Computed values

Within r2SCAN+rVV10, monoclinic Tl$_3$GdI$_6$ (C2, No. 5) is found to have an energy above the ground-state hull of 27 meV per atom, a cohesion energy of 3.05 eV per atom, a theoretical density of 5.72 g/cm^3 and a formation energy with SOC of -0.987 eV per atom.

Ta2MoRe (Fm-3m) was studied in r2SCAN meta-GGA, where its cell volume per atom equals 16.4 Å3/atom.